Calculated properties

Within DFT-r2SCAN, Ti2P (Pnma) is found to have a per-atom electron population of the occupied Ti(3d) states of 3.1, an EF-referenced center of mass of the occupied Ti 3d partial DOS of -1.59 eV, a per-atom electron population of the occupied P(3p) states of 3.9 and an EF-referenced center of mass of the occupied P 3p partial DOS of -4.18 eV.

GaAuSrBa (Amm2) was studied in DFT-r2SCAN, where its per-atom electron population of the occupied Ga(4p) states equals 3.1 and its EF-referenced center of mass of the occupied Ga 4p partial DOS equals -1.57 eV.

CaBaAsH (P6_3mc) was studied in r2SCAN+rVV10, where its per-atom electron population of the occupied Ba(5p) states equals 6.0, its DOS-weighted average of E − E_VBM over occupied Ba 5p states equals -12.64 eV, its per-atom electron population of the occupied As(4s) states equals 1.8, its DOS-weighted average of E − E_VBM over occupied As 4s states equals -8.59 eV, its per-atom electron population of the occupied As(4p) states equals 5.0 and its DOS-weighted average of E − E_VBM over occupied As 4p states equals -0.49 eV.

In2TlNaI8 (I-4m2) was studied in r2SCAN+rVV10, where its per-atom electron population of the occupied Tl(6s) states equals 2.0, its DOS-weighted average of E − E_VBM over occupied Tl 6s states equals -3.65 eV, its per-atom electron population of the occupied Tl(6p) states equals 1.0, its per-atom electron population of the occupied In(5s) states equals 1.0, its DOS-weighted average of E − E_VBM over occupied In 5s states equals -5.73 eV and its per-atom electron population of the occupied In(5p) states equals 1.6.